Computed values

1. Zr5Sn (P-62m): r²SCAN conventional cell volume 137.5 Å³, number of atoms in the cell 6, volume per atom 22.92 Å³
2. Ti2VO5 (Cmcm): HSE conventional cell volume 369.6 Å³, number of formula units Z 4
3. PbIr2Se3 (P21): r2SCAN+rVV10 conventional cell volume (Z = 2) 233.9 Å³, volume per atom 19.49 Å³
4. A15 Zr3Sn: MS-B86bl conventional cell volume (8 atoms) 177.8 Å³
5. Sc2CuInO5 (P3m1): rev-vdW-DF2 conventional cell volume (9 atoms) 111.7 Å³
6. NiZrWN4 (P-1): r²SCAN conventional cell volume (Z = 4) 339.4 Å³, volume per atom 12.12 Å³
7. Ni2Sn (P63/mmc): r²SCAN conventional cell volume 81.54 Å³, number of formula units Z 2
8. Co3NiSi4 (R3): GFN1-xTB (tight binding) conventional cell volume (hexagonal axes, 24 atoms) 280.6 Å³
9. LaPdAl4Ge2 (R-3m): optPBE-vdW conventional cell volume (hexagonal axes) 500.8 Å³, number of atoms in the cell 24
10. KNaHfF6 (P312): HSE conventional cell volume 163.2 Å³, number of atoms in the cell 9, volume per atom 18.14 Å³
11. Dy4Bi3Te (I4/mmm): r2SCAN+rVV10 conventional cell volume (16 atoms) 485.3 Å³
12. Ti3Pd3GeSi2 (Imm2): r²SCAN conventional cell volume (Z = 2) 303.6 Å³, volume per atom 16.87 Å³